CsLi3S2 [P-3m1] by PET-OMAD-S (machine-learned potential) => volume of the conventional unit cell (6 atoms) 187.2 Å³
Os [No. 194] by OFR2 => volume of the conventional unit cell (2 atoms) 27.82 Å³
Sb8Te [No. 146] by r2SCAN+D4 => volume of the conventional unit cell (hexagonal axes) 2557 Å³, number of formula units Z 9
Sc3GaAlN5 [No. 107] by PET-OMat-S+D3(BJ) (machine-learned potential) => volume of the conventional unit cell 209.1 Å³, number of formula units Z 2, volume per atom 10.45 Å³
BeSiN2 [No. 187] by PBE+D3(BJ) => volume of the conventional unit cell 37.48 Å³, number of formula units Z 1, volume per atom 9.370 Å³
Cd4AsSe2Cl [No. 6] by r2SCAN+rVV10 => volume of the conventional unit cell 228.4 Å³, number of atoms in the cell 8
LuRhZn [No. 62] by DFT-r2SCAN => volume of the conventional unit cell (Z = 4) 213.6 Å³, volume per atom 17.80 Å³
A15 Nb3Pt by PET-OMAD-S (machine-learned potential) => volume of the conventional unit cell 135.2 Å³, number of atoms in the cell 8